Computed values

DFT-r2SCAN predicts that WCrFeAl in No. 216 has an interband ε2 (0.5 eV) of 54, an interband ε2 (0.75 eV) of 38, an interband ε2 (1 eV) of 30, an interband ε2 (1.25 eV) of 23, an interband ε2 (1.5 eV) of 26 and an interband ε2 (2 eV) of 30.
DFT-r2SCAN gives CaMo2Ge2C in P4/mmm a mean Bader basin volume (Ca) of 13.4 Å³, a mean Bader basin volume (Mo) of 15.4 Å³, a mean Bader basin volume (Ge) of 21.5 Å³ and a mean Bader basin volume (C) of 12.2 Å³.